compound  symmetry  theory  result
strontium orthostannate  #138  a photodiode's simulation (drift-diffusion, with HSE06's gap and AMSET on r²SCAN's bands)  photodiode cut-off frequency 3.90 GHz; product of 3 dB bandwidth and QE 3.90 GHz; photocurrent density at saturation 372.0 A/cm²; QE at 193 nm 100 %
NbVMoSi  #40  r2SCAN  average volume per atom 14.6 Å³ per atom
BiCoRuO6  P312  r²SCAN+U  formation enthalpy -1.19 eV atom⁻¹
Sc2Co5InB2  #127  r2SCAN  spontaneous magnetization 0.021 T; DOS spin polarization at EF -2 %